crystal  space group  case  functional  result
Ti2PSe  R3m  -  r2SCAN  ρλ along the worst axis 13.3 ×10⁻¹⁶ Ω m²
TiS  P-6m2  biaxial ε_∥ = +2.4%, (11-20) plane  r2SCAN  out-of-plane strain normal to (11-20) -1.475 %